We ran PET-MAD-S 1.6 (machine-learned potential) on ScVH2 in Pmmm and found that its unit cell volume is 41.19 Å³, its number of formula units Z is 1 and its volume per atom is 10.30 Å³.
We ran vdW-DF2 on calcium metavanadate in No. 12 and found that its unit-cell volume (18 atoms) is 270.4 Å³ and its volume per atom is 15.02 Å³.